{"formula": "orthorhombic BaSrMgSbP", "sg": "Cmc21", "xc": "r2SCAN+rVV10", "√⟨u²⟩ per Cartesian component for Ba at 0 K [angstrom]": 0.042, "√⟨u²⟩ per Cartesian component for Sr at 0 K [angstrom]": 0.044, "√⟨u²⟩ per Cartesian component for Mg at 0 K [angstrom]": 0.060, "√⟨u²⟩ per Cartesian component for Sb at 0 K [angstrom]": 0.039, "√⟨u²⟩ per Cartesian component for P at 0 K [angstrom]": 0.055}
{"formula": "rhombohedral ordered SrTe0.25S0.75", "sg": "R-3m", "xc": "r2SCAN+rVV10", "√⟨u²⟩ per Cartesian component for Sr at 0 K [angstrom]": 0.043, "√⟨u²⟩ per Cartesian component for Te at 0 K [angstrom]": 0.039, "√⟨u²⟩ per Cartesian component for S at 0 K [angstrom]": 0.054}